First-principles data

1. BaRh5Si3 [Cmcm]: r2SCAN permittivity at 633 nm (ε1) -1.6, permittivity at 633 nm (ε2) 20
2. LaZn7Al5 [Imm2]: r2SCAN permittivity at 633 nm (ε1) -24, permittivity at 633 nm (ε2) 32
3. Sr2UNpN6 [C2/m]: r2SCAN permittivity at 633 nm (ε1) 10, permittivity at 633 nm (ε2) 7.7
4. NbNi4Al [C2/m]: r2SCAN permittivity at 633 nm (ε1) 9.4, permittivity at 633 nm (ε2) 18
5. CaMg5Ni2 [Immm]: r2SCAN permittivity at 633 nm (ε1) -8.8, permittivity at 633 nm (ε2) 18
6. Zr4AgSi4 [C2/m]: r2SCAN permittivity at 633 nm (ε1) 4.1, permittivity at 633 nm (ε2) 19
7. La8RuCu2 [C2/m]: r2SCAN permittivity at 633 nm (ε1) -8.7, permittivity at 633 nm (ε2) 23
8. LaAu11Sn [C2/m]: r2SCAN permittivity at 633 nm (ε1) -13, permittivity at 633 nm (ε2) 16
9. Ca2PdPt3Sb4 [P-4m2]: r2SCAN permittivity at 633 nm (ε1) -5.1, permittivity at 633 nm (ε2) 9.2
10. Pd8Bi [I4/mmm]: r2SCAN permittivity at 633 nm (ε1) -13, permittivity at 633 nm (ε2) 20
11. LaCu12Be [Fm-3c]: r2SCAN permittivity at 633 nm (ε1) -13, permittivity at 633 nm (ε2) 12
12. Ti6Co2Pt [Immm]: r2SCAN permittivity at 633 nm (ε1) 3.0, permittivity at 633 nm (ε2) 28
13. Pd4AgS [C2/c]: r2SCAN permittivity at 633 nm (ε1) -0.28, permittivity at 633 nm (ε2) 19
14. Rh5Ir4Zn [P4/mmm]: r2SCAN permittivity at 633 nm (ε1) -26, permittivity at 633 nm (ε2) 38
15. La2Cu2In [P4/mbm]: r2SCAN permittivity at 633 nm (ε1) -1.1, permittivity at 633 nm (ε2) 16
16. Pt5Sn [R32]: r2SCAN permittivity at 633 nm (ε1) -9.6, permittivity at 633 nm (ε2) 21